r²SCAN+rVV10 run on Sr2MnTe3 (Pnma) finished: me* (DOS) = 0.72 m₀, electron effective density of states (Nc) at 300 K = 1.5e+19 cm⁻³, energy separation to the next conduction band of the same spin = 0.02 eV, valence-band hole effective mass = 1.6 m₀, effective hole mass for density of states calculations = 1.4 m₀, NV (300 K) = 4e+19 cm⁻³